Ag1 Al2 Au2 Ca1 (P3̄m1, no. 164) was studied in DFT (r2SCAN), where its Al-site Vzz equals 2.24 ×10²¹ V/m², its electric field gradient asymmetry η at the aluminum nucleus equals 0.00, its Al quadrupolar coupling constant CQ (absolute value) equals 7.94 MHz and its highest Al NQR frequency equals 2.38 MHz.
Within DFT (r2SCAN), Ba3 Ca1 Sn2 (Ibam, no. 72) is found to have a Ca-site Vzz of 0.42 ×10²¹ V/m², an electric field gradient asymmetry η at the calcium nucleus of 0.65, a Ca quadrupolar coupling constant CQ (absolute value) of 0.416 MHz, a highest Ca NQR frequency of 0.085 MHz, a Sn-site Vzz of 4.44 ×10²¹ V/m² and an electric field gradient asymmetry η at the tin nucleus of 0.14.
Mn3 Pt12 Ti1 (P4/mmm, no. 123) was studied in DFT (r2SCAN), where its Ti-site Vzz equals -0.40 ×10²¹ V/m², its electric field gradient asymmetry η at the titanium nucleus equals 0.00, its Ti quadrupolar coupling constant CQ (absolute value) equals 2.42 MHz and its highest Ti NQR frequency equals 0.518 MHz.
Within DFT (r2SCAN), Ag1 Au3 (P6₃/mmc, no. 194) is found to have an Ag-site Vzz of -0.24 ×10²¹ V/m² and an electric field gradient asymmetry η at the silver nucleus of 0.00.
Within DFT (r2SCAN), B1 P1 Zr3 (Cmcm, no. 63) is found to have a B-site Vzz of 0.36 ×10²¹ V/m², an electric field gradient asymmetry η at the boron nucleus of 0.39, a B quadrupolar coupling constant CQ (absolute value) of 0.358 MHz, a highest B NQR frequency of 0.183 MHz, a P-site Vzz of -2.73 ×10²¹ V/m² and an electric field gradient asymmetry η at the phosphorus nucleus of 0.29.
Within r2SCAN+rVV10, Co1 Cr1 Fr2 S4 (Fddd, no. 70) is found to have a Fr-site Vzz of -5.22 ×10²¹ V/m², an electric field gradient asymmetry η at the francium nucleus of 0.53, a Co-site Vzz of 7.01 ×10²¹ V/m², an electric field gradient asymmetry η at the cobalt nucleus of 0.78, a Co quadrupolar coupling constant CQ (absolute value) of 71.2 MHz and a highest Co NQR frequency of 14.3 MHz.
B1 O9 W1 Y3 (P6₃, no. 173) was studied in DFT (r2SCAN), where its Y-site Vzz equals -7.98 ×10²¹ V/m², its electric field gradient asymmetry η at the yttrium nucleus equals 0.34, its W-site Vzz equals -25.5 ×10²¹ V/m², its electric field gradient asymmetry η at the tungsten nucleus equals 0.00, its B-site Vzz equals 2.76 ×10²¹ V/m² and its electric field gradient asymmetry η at the boron nucleus equals 0.00.
Within r2SCAN+rVV10, C₁₅H₉NO₂ (P1̄, no. 2) is found to have a N-site Vzz of -9.92 ×10²¹ V/m², an electric field gradient asymmetry η at the nitrogen nucleus of 0.26, a N quadrupolar coupling constant CQ (absolute value) of 4.90 MHz and a highest N NQR frequency of 4.00 MHz.
Cr1 Mn1 Rh6 (P6̄m2, no. 187) was studied in DFT (r2SCAN), where its Cr-site Vzz equals -0.31 ×10²¹ V/m², its electric field gradient asymmetry η at the chromium nucleus equals 0.98, its Cr quadrupolar coupling constant CQ (absolute value) equals 1.14 MHz, its highest Cr NQR frequency equals 0.654 MHz, its Mn-site Vzz equals -0.45 ×10²¹ V/m² and its electric field gradient asymmetry η at the manganese nucleus equals 0.83.
Within DFT (r2SCAN), Ga1 Zr3 (Pm3̄n, no. 223) is found to have a Zr-site Vzz of 12.0 ×10²¹ V/m², an electric field gradient asymmetry η at the zirconium nucleus of 0.00, a Zr quadrupolar coupling constant CQ (absolute value) of 51.2 MHz, a highest Zr NQR frequency of 15.4 MHz and a Ga-site Vzz of 0.00 ×10²¹ V/m².
Ba1 Rh3 Si2 (Imma, no. 74) was studied in DFT (r2SCAN), where its Ba-site Vzz equals 22.6 ×10²¹ V/m², its electric field gradient asymmetry η at the barium nucleus equals 0.09, its Ba quadrupolar coupling constant CQ (absolute value) equals 129 MHz, its highest Ba NQR frequency equals 64.4 MHz, its Si-site Vzz equals -3.08 ×10²¹ V/m² and its electric field gradient asymmetry η at the silicon nucleus equals 0.71.
Within DFT (r2SCAN), RhPtGe2 (P21/m) is found to have a Rh-site Vzz of 3.68 ×10²¹ V/m² and an electric field gradient asymmetry η at the rhodium nucleus of 0.91.
YPt2Al9 (I41/amd) was studied in DFT (r2SCAN), where its Y-site Vzz equals -1.27 ×10²¹ V/m² and its electric field gradient asymmetry η at the yttrium nucleus equals 0.00.
Within DFT (r2SCAN), YFe2SiP (I4mm) is found to have an Y-site Vzz of -4.43 ×10²¹ V/m², an electric field gradient asymmetry η at the yttrium nucleus of 0.23, a Fe-site Vzz of -0.35 ×10²¹ V/m², an electric field gradient asymmetry η at the iron nucleus of 0.95, a Si-site Vzz of 3.57 ×10²¹ V/m² and an electric field gradient asymmetry η at the silicon nucleus of 0.21.
SrLaPd2P2 (P63/mmc) was studied in DFT (r2SCAN), where its Sr-site Vzz equals -3.04 ×10²¹ V/m², its electric field gradient asymmetry η at the strontium nucleus equals 0.00, its Sr quadrupolar coupling constant CQ (absolute value) equals 22.4 MHz, its highest Sr NQR frequency equals 3.74 MHz, its La-site Vzz equals -5.11 ×10²¹ V/m² and its electric field gradient asymmetry η at the lanthanum nucleus equals 0.00.
Within r2SCAN+U, SrEuVO2Br2 (I4mm) is found to have an O-site Vzz of 1.59 ×10²¹ V/m², an electric field gradient asymmetry η at the oxygen nucleus of 0.42, an O quadrupolar coupling constant CQ (absolute value) of 0.982 MHz and a highest O NQR frequency of 0.285 MHz.
Within DFT (r2SCAN), Cu2 Se4 Si1 Sr1 (I222, no. 23) is found to have a Sr-site Vzz of 1.94 ×10²¹ V/m², an electric field gradient asymmetry η at the strontium nucleus of 0.78, a Sr quadrupolar coupling constant CQ (absolute value) of 14.3 MHz, a highest Sr NQR frequency of 2.26 MHz, a Cu-site Vzz of -7.57 ×10²¹ V/m² and an electric field gradient asymmetry η at the copper nucleus of 0.21.
Within r2SCAN+rVV10, K8 P2 Po1 (Immm, no. 71) is found to have a P-site Vzz of -1.88 ×10²¹ V/m², an electric field gradient asymmetry η at the phosphorus nucleus of 0.10, a Po-site Vzz of 12.8 ×10²¹ V/m² and an electric field gradient asymmetry η at the polonium nucleus of 0.48.
Within r2SCAN+rVV10, Ac1 Cl1 Se1 (Pnma, no. 62) is found to have an Ac-site Vzz of 3.90 ×10²¹ V/m², an electric field gradient asymmetry η at the actinium nucleus of 0.25, a Se-site Vzz of -5.61 ×10²¹ V/m², an electric field gradient asymmetry η at the selenium nucleus of 0.04, a Cl-site Vzz of 3.78 ×10²¹ V/m² and an electric field gradient asymmetry η at the chlorine nucleus of 0.14.